Simulation summary

Li₂CdIn (No. 216) by r²SCAN => bulk resistivity at room temperature 8.2 μΩ·cm
Sc₃RhGaAl₂Ge₂ (No. 38) by r²SCAN => bulk resistivity at room temperature 44.0 μΩ·cm
SrMg₂PtGe (No. 107) by r²SCAN => bulk resistivity at room temperature 15.3 μΩ·cm
NdPdP (No. 194) by r²SCAN => bulk resistivity at room temperature 44.0 μΩ·cm
NbV₂C (No. 63) by r²SCAN => bulk resistivity at room temperature 16.0 μΩ·cm
TmAgSn (No. 186) by r²SCAN => bulk resistivity at room temperature 28.0 μΩ·cm
Zr3Pd (Pm-3n) by r²SCAN (remark: doubtful) => bulk resistivity at room temperature 94.3 μΩ·cm
RuPdAl₂ (No. 225) by r²SCAN => bulk resistivity at room temperature 7.7 μΩ·cm